Na4MgCo2O7 (space group C2)
functional: r2SCAN+U
unit cell volume (28 atoms): 383.0 Å³